First-principles data

With r2SCAN meta-GGA, we obtain for Cs2SrCd2O4 (#12) a mean Bader basin volume (Cs) of 34.7 Å³, a mean Bader basin volume (Sr) of 17.1 Å³, a mean Bader basin volume (Cd) of 19.8 Å³ and a mean Bader basin volume (O) of 16.4 Å³.
Calculations on C54-TiSi2(111) contact on Si(001) with N_Si at the interface (1.12·10¹⁴ at./cm²) with r2SCAN meta-GGA (remark: another sort of site lies lower; an idealized interface; this method failed its lab check) yield a shift of the electron barrier (doped less clean) of 0.08 eV.
Calculations on IrSiP3 (#7) with r2SCAN meta-GGA yield a volume of 16.0 Å³ per atom.
With strained cells' stresses (r2SCAN), we obtain for ordered Mg0.75Hg0.25As4 (#5) (temperature: 300, bands: hse06, carriers: holes, doping: 19) a longitudinal modulus, as AMSET was given it of 72 GPa.
Calculations on MgLaAgIn (#216) with GGA-PBEsol yield an elastic constant C44 of 25.82 GPa, a Poisson's ratio (Hill average) of 0.346, a longitudinal speed of sound in a polycrystal of 3.627 km/s, a transverse speed of sound in a polycrystal of 1.760 km/s and an elastic Debye temperature of 204.0 K.
With r2SCAN shifted to the HSE06 gap, we obtain for SrMgAsF (P4/nmm) a refractive index at 589 nm (across c) of 2.71 and a refractive index at 589 nm (along c) of 2.54.
With r2SCAN+DMFT at 600 K with a fixed double counting, paramagnetic, we obtain for Cs2Ti2NbTe5 (#187) (double counting: fixed, bands: r2scan, kelvin: 600) a paramagnet's gap by DMFT of 0.0 eV, a paramagnet's largest lasting local moment along one axis by DMFT of 0.91 μB and a largest instantaneous local moment along one axis by DMFT of 1.78 μB.
With HSE06 hybrid DFT, we obtain for ZnIn2Po4 (#82) a calculated band gap of 0.60 eV.
Calculations on bismuth vanadate (#15) with r2SCAN meta-GGA yield an electron mass (at 9° from the normal to the bc plane) of 1.1 m_e, an electron mass (along b) of 6.9 m_e and an electron mass (at 9° from c) of 9.2 m_e.
With r2SCAN meta-GGA, we obtain for BaSrPtAg (#38) a permittivity at 633 nm (ε1) of -0.46 and a permittivity at 633 nm (ε2) of 9.8.
Calculations on V4NiZn (#123) with HSE06 hybrid DFT yield a volume of 12.7 Å³ per atom.
Calculations on electrons in gamma-dicalcium silicate (#62) with HSE06 + spin-orbit coupling yield a Seebeck coefficient at 900 K (doping 1e+18 per cm³) of -562 μV/K, a Seebeck coefficient at 900 K (doping 1e+19 per cm³) of -365 μV/K and a Seebeck coefficient at 900 K (doping 1e+20 per cm³) of -180 μV/K.
Calculations on Ru(0001)/Hf-terminated SrHfO3(101) (orthorhombic perovskite type) with r2SCAN+rVV10 (remark: this method failed a lab check: a work of adhesion's change between two substrates) yield a work of separation of 1.63 J/m², a work of adhesion (at most twice the metal's surface energy) of 1.63 J/m² and a contact angle of 120 degrees.
With r2SCAN+U, we obtain for Sr2Cr3O8 (#2) a magnetisation of 0.42 T.
With r2SCAN+rVV10, we obtain for AlTiN2 (#123) a least plasma energy over polarisations of 5.54 eV, a ratio of the second-greatest to the greatest of the three principal plasma energies of 1, a share of sunlight that a flat surface absorbs of 36 %, a transmittance of daylight through a film 10 nm thick of 91 %, a plasmonic quality −ε1/ε2 at 633 nm of 3.34 and a reflectance at 633 nm of 70 %.
With r2SCAN + spin-orbit coupling, we obtain for electrons in NaLa(SO4)2 (P-1) (remark: The electrons are so heavy that they may hop rather than move in bands, which the calculation assumes) a Seebeck coefficient at 900 K (doping 1e+18 per cm³) of -922 μV/K, a Seebeck coefficient at 900 K (doping 1e+19 per cm³) of -724 μV/K, a Seebeck coefficient at 900 K (doping 1e+20 per cm³) of -525 μV/K and a Seebeck coefficient at 900 K (doping 1e+21 per cm³) of -326 μV/K.
With r2SCAN meta-GGA, we obtain for BiAu3O6 (#12) a mean on site force constant (Bi) of 125 N/m, a mean on site force constant (Au) of 441 N/m and a mean on site force constant (O) of 214 N/m.
Calculations on MnFeGe (#62) with r2SCAN meta-GGA yield a field gradient Vzz (Ge) of -6.19 ×10²¹ V/m², a field gradient's asymmetry (Ge) of 0.81, a quadrupole coupling size (Ge) of 29.3 MHz and a highest NQR line (Ge) of 4.62 MHz.
With r2SCAN with HSE06 band edges, we obtain for a F(Se) center in MgZnSeS (#156) (remark: further charges may be stable) a unpaired electrons (charge +1) of 0.00 and a unpaired electrons (charge 0) of 1.
With r2SCAN meta-GGA, we obtain for nickel carbide (#167) (remark: without LO-TO splitting) a highest zone-center phonon frequency of 687 cm⁻¹.
With r2SCAN meta-GGA, we obtain for Ru2SbAs3 (Pm) a powder d of 52.3 pm/V, a largest d with pump and harmonic polarised alike of 102 pm/V and a Miller ratio of 0.007 pm/V.
With r2SCAN meta-GGA, we obtain for Sr4NF5 (Immm) an energy above hull of 54 meV/atom, a cohesive energy of 4.96 eV/atom and a density of 4.17 g/cm³.
Calculations on lithium scandium pyrophosphate (#4) with r2SCAN meta-GGA yield a field gradient Vzz (Li) of 0.154 ×10²¹ V/m², a field gradient's asymmetry (Li) of 0.64, a quadrupole coupling size (Li) of 0.148 MHz, a highest NQR line (Li) of 0.079 MHz, a field gradient Vzz (Sc) of 1.32 ×10²¹ V/m² and a field gradient's asymmetry (Sc) of 0.92.
With r2SCAN meta-GGA, we obtain for Ca2MgCrN4 (#31) a hole mass (along b) of 1.7 m_e, a hole mass (along c) of 1.9 m_e and a hole mass (along a) of 4.4 m_e.
Calculations on a N(Se) center in NaDySe2 (#166) (optimal growth conditions for forming the defect) with r2SCAN+rVV10 with HSE06 band edges (remark: further charges may be stable) yield a formation energy with Fermi level at valence band top (charge +1) of 2.34 eV, a formation energy with Fermi level at valence band top (charge 0) of 2.30 eV and a formation energy with Fermi level at valence band top (charge -1) of 2.63 eV.
Calculations on ZrZnIn (P63/mmc) with r2SCAN meta-GGA yield a colour CIELAB (L*) of 73, a colour CIELAB (a*) of 3, a colour CIELAB (b*) of 2 and a colour CIELAB (C*) of 3.
Calculations on PbLa4Te3 (I4/mmm) with r2SCAN meta-GGA yield a volume of 34.9 Å³ per atom.
Calculations on Sr8Cr3RuO16 (#97) with r2SCAN+U yield a net magnetic moment of 0.00 μB per atom.
With r2SCAN meta-GGA, we obtain for V2Pd13 (#2) a largest spin moment within a sphere of 1.32 μB.
Calculations on Heusler ScCo2Ga with r2SCAN meta-GGA yield a shear modulus of 78.3 GPa, a Young's modulus of 189 GPa, a Poisson ratio of 0.20, a density of 7.27 g/cm³, a hydrostatic bulk modulus of 106 GPa and a universal anisotropy index of 0.21.
Calculations on Au12Zn3In (#123) with r2SCAN meta-GGA yield a calculated band gap with spin-orbit coupling of 0.00 eV.
Calculations on BaCu4Se3 (#63) with GGA-PBEsol yield a density of states within about 0.4 eV of the Fermi level of 0.086 states/eV per atom.